First-principles data

compound; symmetry; method; largest on-site spin moment (sphere-integrated) [Bohr magnetons]
Ca2MnAl2Si3O12(OH); P21/m; r²SCAN+U; 3.31
cubic Y₄Fe₇Ge₆; Im3̄m; DFT (r2SCAN); 3.11